{"compound": "Ba4Cr3O10", "space_group": "I4/mmm", "method": "PBE+U", "remark": "other calculations of this phase find no net moment", "magnetic moment [μB/formula unit]": 6.00}
{"compound": "CuOsO4", "space_group": "I41md", "method": "DFT-r2SCAN", "remark": "the magnetic order is undecided", "total spin moment [μB/formula unit]": 0.05}